hafnyl sulfate (Pnma) by r2SCAN -> electric field gradient Vzz at Hf 16.5 ×10²¹ V/m², quadrupole asymmetry parameter for hafnium 0.40, Hf quadrupolar coupling constant CQ (absolute value) 1346 MHz, highest pure quadrupole resonance frequency of hafnium 284 MHz, electric field gradient Vzz at S -1.12 ×10²¹ V/m², quadrupole asymmetry parameter for sulfur 0.94